Calculated properties

Task: estimate the DFT (r2SCAN) result for melt-quenched amorphous LaSrOx (La:Sr = 69:31) (remark: a learned potential made the glass).
Answer: dielectric constant κ (static) 21.943

Q: What does DFT (r2SCAN) give for melt-quenched amorphous ZrTiPbHfOx (Zr:Ti:Pb:Hf = 45:30:20:5) (remark: a learned potential made the glass)?
A: The dielectric constant κ (static) is 23.0.